{"compound": "CsIBr6", "space_group": "C2/m", "method": "r²SCAN+rVV10", "n-type DOS effective mass [m0]": 2.6, "effective density of states in the conduction band at 300 K [cm⁻³]": 1.1e+20, "ΔE to next CB [eV]": 0.10, "effective hole mass [m0]": 0.70, "hole density-of-states effective mass [m0]": 1.4, "valence band effective density of states Nv at 300 K [cm⁻³]": 4.2e+19}
{"compound": "potassium thallium protactinium chloride (KTlPaCl6)", "space_group": "#163", "method": "r²SCAN+rVV10", "n-type DOS effective mass [m0]": 16, "effective density of states in the conduction band at 300 K [cm⁻³]": 1.6e+21, "E(next same-spin CB) − E(lowest CB) [eV]": 0.00, "energy distance to the bottom of the conduction band of opposite spin [eV]": 0.35, "hole density-of-states effective mass [m0]": 22, "valence band effective density of states Nv at 300 K [cm⁻³]": 2.6e+21}
{"compound": "AmKO8S2", "space_group": "#2", "method": "r²SCAN", "n-type DOS effective mass [m0]": 16, "effective density of states in the conduction band at 300 K [cm⁻³]": 1.5e+21, "E(next same-spin CB) − E(lowest CB) [eV]": 0.00, "energy distance to the bottom of the conduction band of opposite spin [eV]": 2.57, "effective hole mass [m0]": 39, "hole density-of-states effective mass [m0]": 12}
{"compound": "Fe2SSe3", "space_group": "#6", "method": "r²SCAN", "n-type DOS effective mass [m0]": 2.6, "effective density of states in the conduction band at 300 K [cm⁻³]": 1.1e+20, "ΔE to next CB [eV]": 0.02, "effective hole mass [m0]": 0.91, "hole density-of-states effective mass [m0]": 1.4, "valence band effective density of states Nv at 300 K [cm⁻³]": 4.1e+19}
{"compound": "FeSbSe", "space_group": "#14", "method": "r²SCAN", "n-type DOS effective mass [m0]": 7.5, "effective density of states in the conduction band at 300 K [cm⁻³]": 5.1e+20, "ΔE to next CB [eV]": 0.03, "effective hole mass [m0]": 1.7, "hole density-of-states effective mass [m0]": 2.9, "valence band effective density of states Nv at 300 K [cm⁻³]": 1.3e+20}
{"compound": "elpasolite AlCs2F6K", "method": "r²SCAN", "n-type DOS effective mass [m0]": 0.46, "effective density of states in the conduction band at 300 K [cm⁻³]": 7.8e+18, "ΔE to next CB [eV]": 0.78, "effective hole mass [m0]": 27, "hole density-of-states effective mass [m0]": 45, "valence band effective density of states Nv at 300 K [cm⁻³]": 7.6e+21}
{"compound": "C20H12N2O2", "space_group": "#2", "method": "r²SCAN+rVV10", "n-type DOS effective mass [m0]": 3.3, "effective density of states in the conduction band at 300 K [cm⁻³]": 1.5e+20, "ΔE to next CB [eV]": 1.13, "effective hole mass [m0]": 8.3, "hole density-of-states effective mass [m0]": 14, "valence band effective density of states Nv at 300 K [cm⁻³]": 1.3e+21}
{"compound": "TaSbO4", "space_group": "Cmc21", "method": "r²SCAN", "n-type DOS effective mass [m0]": 1.8, "effective density of states in the conduction band at 300 K [cm⁻³]": 5.9e+19, "ΔE to next CB [eV]": 0.14, "effective hole mass [m0]": 1.9, "hole density-of-states effective mass [m0]": 5.4, "valence band effective density of states Nv at 300 K [cm⁻³]": 3.1e+20}
{"compound": "C16H6Cu2N16", "space_group": "#14", "method": "r²SCAN+rVV10", "n-type DOS effective mass [m0]": 25, "effective density of states in the conduction band at 300 K [cm⁻³]": 3.1e+21, "E(next same-spin CB) − E(lowest CB) [eV]": 0.00, "effective hole mass [m0]": 30, "hole density-of-states effective mass [m0]": 11, "valence band effective density of states Nv at 300 K [cm⁻³]": 9.2e+20}
{"compound": "C18H17N3O", "space_group": "#4", "method": "r²SCAN+rVV10", "n-type DOS effective mass [m0]": 17, "effective density of states in the conduction band at 300 K [cm⁻³]": 1.7e+21, "ΔE to next CB [eV]": 0.00, "effective hole mass [m0]": 34, "hole density-of-states effective mass [m0]": 14, "valence band effective density of states Nv at 300 K [cm⁻³]": 1.3e+21}
{"compound": "FeUI6", "space_group": "C2/m", "method": "r²SCAN+U+rVV10", "n-type DOS effective mass [m0]": 10, "effective density of states in the conduction band at 300 K [cm⁻³]": 8.2e+20, "E(next same-spin CB) − E(lowest CB) [eV]": 0.03, "effective hole mass [m0]": 13, "hole density-of-states effective mass [m0]": 9.0, "valence band effective density of states Nv at 300 K [cm⁻³]": 6.8e+20}
{"compound": "gadolinium gold sulfide (GdAuS2)", "space_group": "#166", "method": "r²SCAN+rVV10", "n-type DOS effective mass [m0]": 1.7, "effective density of states in the conduction band at 300 K [cm⁻³]": 5.3e+19, "E(next same-spin CB) − E(lowest CB) [eV]": 0.16, "effective hole mass [m0]": 0.63, "hole density-of-states effective mass [m0]": 1.0, "valence band effective density of states Nv at 300 K [cm⁻³]": 2.5e+19}
{"compound": "AsBaMgPSr", "space_group": "#36", "method": "r²SCAN+rVV10", "n-type DOS effective mass [m0]": 0.63, "effective density of states in the conduction band at 300 K [cm⁻³]": 1.3e+19, "ΔE to next CB [eV]": 0.64, "effective hole mass [m0]": 0.88, "hole density-of-states effective mass [m0]": 1.0, "valence band effective density of states Nv at 300 K [cm⁻³]": 2.6e+19}
{"compound": "Ag2BaSeSnTe3", "space_group": "#1", "method": "r²SCAN+rVV10", "n-type DOS effective mass [m0]": 0.35, "effective density of states in the conduction band at 300 K [cm⁻³]": 5.1e+18, "ΔE to next CB [eV]": 1.75, "effective hole mass [m0]": 0.46, "hole density-of-states effective mass [m0]": 0.54, "valence band effective density of states Nv at 300 K [cm⁻³]": 9.9e+18}
{"compound": "rubidium platinum oxide (Rb3PtO2)", "space_group": "#58", "method": "r²SCAN+rVV10", "n-type DOS effective mass [m0]": 13, "effective density of states in the conduction band at 300 K [cm⁻³]": 1.2e+21, "E(next same-spin CB) − E(lowest CB) [eV]": 0.00, "effective hole mass [m0]": 9.9, "hole density-of-states effective mass [m0]": 11, "valence band effective density of states Nv at 300 K [cm⁻³]": 8.7e+20}
{"compound": "sodium hexachlorotitanate", "space_group": "#148", "method": "r²SCAN+rVV10", "n-type DOS effective mass [m0]": 17, "effective density of states in the conduction band at 300 K [cm⁻³]": 1.7e+21, "ΔE to next CB [eV]": 0.00, "effective hole mass [m0]": 1.6, "hole density-of-states effective mass [m0]": 1.8, "valence band effective density of states Nv at 300 K [cm⁻³]": 6.3e+19}
{"compound": "magnesium rhodium tin oxide (MgRh2SnO6)", "space_group": "#146", "method": "r²SCAN", "n-type DOS effective mass [m0]": 3.6, "effective density of states in the conduction band at 300 K [cm⁻³]": 1.7e+20, "ΔE to next CB [eV]": 0.52, "effective hole mass [m0]": 3.6, "hole density-of-states effective mass [m0]": 11, "valence band effective density of states Nv at 300 K [cm⁻³]": 9.5e+20}
{"compound": "RbKGeS3", "space_group": "C2/m", "method": "r²SCAN+rVV10", "n-type DOS effective mass [m0]": 1.1, "effective density of states in the conduction band at 300 K [cm⁻³]": 2.9e+19, "ΔE to next CB [eV]": 0.87, "effective hole mass [m0]": 3.2, "hole density-of-states effective mass [m0]": 4.1, "valence band effective density of states Nv at 300 K [cm⁻³]": 2.1e+20}
{"compound": "cesium rubidium gold antimonide (Cs3RbAu2Sb2)", "space_group": "#6", "method": "r²SCAN+rVV10", "n-type DOS effective mass [m0]": 0.50, "effective density of states in the conduction band at 300 K [cm⁻³]": 8.9e+18, "ΔE to next CB [eV]": 0.44, "effective hole mass [m0]": 1.7, "hole density-of-states effective mass [m0]": 1.6, "valence band effective density of states Nv at 300 K [cm⁻³]": 5.1e+19}
{"compound": "rubidium silver magnesium selenide (RbAgMgSe2)", "space_group": "#67", "method": "r²SCAN+rVV10", "n-type DOS effective mass [m0]": 0.44, "effective density of states in the conduction band at 300 K [cm⁻³]": 7.3e+18, "ΔE to next CB [eV]": 0.40, "effective hole mass [m0]": 0.73, "hole density-of-states effective mass [m0]": 0.97, "valence band effective density of states Nv at 300 K [cm⁻³]": 2.4e+19}
{"compound": "rubidium neodymium tetraphosphate", "space_group": "#15", "method": "r²SCAN", "n-type DOS effective mass [m0]": 0.52, "effective density of states in the conduction band at 300 K [cm⁻³]": 9.5e+18, "ΔE to next CB [eV]": 0.36, "effective hole mass [m0]": 11, "hole density-of-states effective mass [m0]": 12, "valence band effective density of states Nv at 300 K [cm⁻³]": 1e+21}
{"compound": "sodium gold oxide (Na3AuO2)", "space_group": "#136", "method": "r²SCAN", "n-type DOS effective mass [m0]": 1.5, "effective density of states in the conduction band at 300 K [cm⁻³]": 4.6e+19, "ΔE to next CB [eV]": 0.37, "effective hole mass [m0]": 5.4, "hole density-of-states effective mass [m0]": 4.9, "valence band effective density of states Nv at 300 K [cm⁻³]": 2.7e+20}
{"compound": "RbCeCdTe3", "space_group": "Cmcm", "method": "r²SCAN+rVV10", "n-type DOS effective mass [m0]": 22, "effective density of states in the conduction band at 300 K [cm⁻³]": 2.6e+21, "E(next same-spin CB) − E(lowest CB) [eV]": 0.00, "hole density-of-states effective mass [m0]": 29, "valence band effective density of states Nv at 300 K [cm⁻³]": 4e+21, "energy separation to the next valence band of the same spin [eV]": 0.00}
{"compound": "Ba3CdSi2O8", "space_group": "P-3m1", "method": "r²SCAN", "n-type DOS effective mass [m0]": 0.46, "effective density of states in the conduction band at 300 K [cm⁻³]": 7.9e+18, "ΔE to next CB [eV]": 0.93, "effective hole mass [m0]": 3.8, "hole density-of-states effective mass [m0]": 15, "valence band effective density of states Nv at 300 K [cm⁻³]": 1.4e+21}
{"compound": "thallium iron bromide (Tl2Fe2Br7)", "space_group": "#8", "method": "r²SCAN+U+rVV10", "n-type DOS effective mass [m0]": 7.6, "effective density of states in the conduction band at 300 K [cm⁻³]": 5.3e+20, "E(next same-spin CB) − E(lowest CB) [eV]": 0.00, "energy distance to the bottom of the conduction band of opposite spin [eV]": 1.36, "effective hole mass [m0]": 4.4, "hole density-of-states effective mass [m0]": 4.6}
{"compound": "sodium chromium fluoride (NaCrF6)", "space_group": "#2", "method": "r²SCAN+U", "n-type DOS effective mass [m0]": 8.3, "effective density of states in the conduction band at 300 K [cm⁻³]": 6e+20, "E(next same-spin CB) − E(lowest CB) [eV]": 0.00, "energy distance to the bottom of the conduction band of opposite spin [eV]": 0.86, "effective hole mass [m0]": 14, "hole density-of-states effective mass [m0]": 9.1}
{"compound": "C11H13NO3", "space_group": "#4", "method": "r²SCAN+rVV10", "n-type DOS effective mass [m0]": 14, "effective density of states in the conduction band at 300 K [cm⁻³]": 1.3e+21, "ΔE to next CB [eV]": 0.00, "effective hole mass [m0]": 7.0, "hole density-of-states effective mass [m0]": 4.8, "valence band effective density of states Nv at 300 K [cm⁻³]": 2.6e+20}
{"compound": "calcium monosilicide", "space_group": "#19", "method": "r²SCAN", "n-type DOS effective mass [m0]": 1.5, "effective density of states in the conduction band at 300 K [cm⁻³]": 4.5e+19, "ΔE to next CB [eV]": 0.00, "effective hole mass [m0]": 0.88, "hole density-of-states effective mass [m0]": 2.1, "valence band effective density of states Nv at 300 K [cm⁻³]": 7.7e+19}
{"compound": "niobium vanadium oxide (NbVO5)", "space_group": "#62", "method": "r²SCAN", "n-type DOS effective mass [m0]": 1.0, "effective density of states in the conduction band at 300 K [cm⁻³]": 2.5e+19, "ΔE to next CB [eV]": 0.00, "effective hole mass [m0]": 2.7, "hole density-of-states effective mass [m0]": 5.2, "valence band effective density of states Nv at 300 K [cm⁻³]": 3e+20}
{"compound": "cesium bismuth magnesium iodide (CsBiMgI6)", "space_group": "#149", "method": "r²SCAN+rVV10", "n-type DOS effective mass [m0]": 2.4, "effective density of states in the conduction band at 300 K [cm⁻³]": 9.6e+19, "ΔE to next CB [eV]": 0.17, "effective hole mass [m0]": 6.9, "hole density-of-states effective mass [m0]": 16, "valence band effective density of states Nv at 300 K [cm⁻³]": 1.6e+21}
{"compound": "PmSnSbO6", "space_group": "P-31c", "method": "r²SCAN", "n-type DOS effective mass [m0]": 0.40, "effective density of states in the conduction band at 300 K [cm⁻³]": 6.2e+18, "ΔE to next CB [eV]": 1.14, "effective hole mass [m0]": 5.7, "hole density-of-states effective mass [m0]": 13, "valence band effective density of states Nv at 300 K [cm⁻³]": 1.2e+21}
{"compound": "K2Li2ZrS4", "space_group": "C2/m", "method": "r²SCAN", "n-type DOS effective mass [m0]": 1.7, "effective density of states in the conduction band at 300 K [cm⁻³]": 5.4e+19, "ΔE to next CB [eV]": 1.25, "effective hole mass [m0]": 0.97, "hole density-of-states effective mass [m0]": 2.3, "valence band effective density of states Nv at 300 K [cm⁻³]": 8.7e+19}